Al3 As1 Ga1 N3 [Cm] | HSE | average DOS within approximately ±0.2 eV of the Fermi level 0.041 states/eV per atom
Br6 Cs1 Mg1 Ti1 [C2] | r²SCAN+U+rVV10 shifted to the HSE06 gap | refractive index n (λ → ∞) 1.77 | electronic dielectric constant 3.12 | RI at 589 nm 1.82 | long-wavelength refractive-index anisotropy 0.019 | 589 nm birefringence 0.026 | energy at which direct absorption first reaches 1 per micrometre 3.79 eV